Simulation summary

Crystal & Space group & Theory & Result \\
\hline
delta-tungsten mononitride & P$\bar{6}$m2 & GGA-PBEsol & unit cell volume 20.13 Å³; number of formula units Z 1 \\
ZnMgSrF$_{6}$ & P$\bar{3}$1c & r²SCAN & volume of the conventional unit cell (18 atoms) 249.8 Å³ \\
Sn$_{2}$CuAg$_{5}$ & Pm & PET-OMat-S (machine-learned potential) & unit cell volume 149.5 Å³; number of formula units Z 1 \\
quartz-type BPO4 & P3121 & r²SCAN & unit cell volume (18 atoms) 172.4 Å³ \\
Sr2Cu6As3 & P-62m & r²SCAN & cell volume V (11 atoms) 211.6 Å³ \\
ScGdRb$_{2}$O$_{4}$ & Pbcn & r²SCAN+rVV10 & cell volume V 509.1 Å³; number of formula units Z 4 \\
Cu2PtSi & Pmmn & r²SCAN & unit cell volume 101.0 Å³; number of formula units Z 2; volume per atom 12.62 Å³ \\
Hg4ZnSeTe4 & I-4m2 & r²SCAN & unit cell volume 657.8 Å³; number of formula units Z 2; volume per atom 32.89 Å³ \\
Rh$_{6}$Th$_{2}$H & Fm$\bar{3}$m & r²SCAN & unit cell volume 560.2 Å³; number of atoms in the cell 36 \\
BeZnO$_{2}$ & P4$_{1}$2$_{1}$2 & GGA-PBE & volume of the conventional unit cell 153.8 Å³; number of atoms in the cell 16; volume per atom 9.610 Å³ \\
Ir$_{5}$Ta$_{4}$ & I4/mmm & r²SCAN & conventional cell volume (Z = 2) 283.9 Å³ \\
Cu$_{2}$W$_{3}$ & I4/mmm & GGA-PBEsol & cell volume V (10 atoms) 141.2 Å³ \\
BiNdBa$_{2}$O$_{6}$ & C2/m & r²SCAN & unit cell volume 334.2 Å³; number of formula units Z 2 \\
Ni$_{2}$Co$_{2}$Mn$_{3}$Mg & Pn$\bar{3}$m & r²SCAN & unit cell volume 193.9 Å³; number of atoms in the cell 16 \\
In$_{4}$As$_{3}$P & Cm & PET-MAD-S 1.6 (machine-learned potential) & unit cell volume 443.6 Å³; number of atoms in the cell 16; volume per atom 27.73 Å³ \\
MgSrSi$_{3}$ & I$\bar{4}$m2 & PET-MAD-S 1.6 (machine-learned potential) & cell volume V 208.0 Å³; number of formula units Z 2; volume per atom 20.80 Å³ \\
PdZrSb & Pnma & PET-OMAD-S (machine-learned potential) & unit cell volume 230.5 Å³; number of atoms in the cell 12; volume per atom 19.21 Å³ \\
TiZrSi$_{2}$ & Pmn2$_{1}$ & PET-OMat-S (machine-learned potential) & unit cell volume (8 atoms) 131.0 Å³ \\
ZnCdMg$_{2}$Te$_{4}$ & C2 & PET-OMat-S+D3(BJ) (machine-learned potential) & unit cell volume (32 atoms) 1030 Å³; volume per atom 32.17 Å³ \\
HgAg$_{2}$GeSe$_{2}$S$_{2}$ & C2 & r²SCAN+rVV10 & unit-cell volume 389.3 Å³; number of formula units Z 2 \\
PtWSe$_{2}$Te$_{2}$ & P$\bar{3}$m1 & rVV10 & conventional cell volume 148.2 Å³; number of atoms in the cell 6 \\
Mn$_{4}$NaCsP$_{4}$ & P$\bar{3}$m1 & r²SCAN & cell volume V 216.0 Å³; number of formula units Z 1; volume per atom 21.60 Å³ \\
half-Heusler NiHfSi & - & GGA-PBE & cell volume V 193.4 Å³; number of formula units Z 4 \\
RhNiMnGe & I$\bar{4}$m2 & r²SCAN & unit cell volume (8 atoms) 103.5 Å³ \\
Ta4W2Re2O23 & R32 & r²SCAN+rVV10 & unit cell volume (hexagonal axes, Z = 3) 1290 Å³ \\
NbTa$_{3}$TiC$_{5}$ & Imm2 & GGA-PBE & unit cell volume 220.9 Å³; number of formula units Z 2 \\
MnLiNaS$_{2}$ & Cm & HSE & volume of the conventional unit cell (Z = 2) 193.1 Å³ \\
TaBe$_{3}$N$_{3}$ & P$\bar{6}$m2 & r²SCAN & cell volume 55.37 Å³; number of formula units Z 1 \\
CaSr4 & R-3m & HSE & unit cell volume (hexagonal axes) 822.8 Å³; number of formula units Z 3 \\
B2 RhAl & Pm-3m & SCAN & conventional cell volume (2 atoms) 25.95 Å³ \\
PtOSe & P3m1 & LDA & unit-cell volume (Z = 1) 42.51 Å³ \\
tetragonal ytterbium dicarbide & - & r²SCAN+rVV10 & cell volume (6 atoms) 82.26 Å³ \\